First-principles data

| Crystal | Space group | Method | Unit cell volume [Å³] | Number of atoms in the cell |
|---|---|---|---|---|
| V3IrRh | No. 63 | PBEsol | 267.3 | 20 |